DFT results

* SiO₂ (silicon dioxide) (space group P6₃22): rigid-ion Morse (force field) (remark: doubtful) unit-cell volume (Z = 4) 204.1 Å³
* Ca₂In (space group Pnma): PBEsol volume of the conventional unit cell 369.8 Å³, number of formula units Z 4
* In₂GeS₄ (space group I4̄m2): PET-OMat-S (machine-learned potential) volume of the unit cell (14 atoms) 312.1 Å³, volume per atom 22.29 Å³
* Li2ZnGeTe4 (space group I-42m): HSE06 volume of the unit cell 472.1 Å³, number of formula units Z 2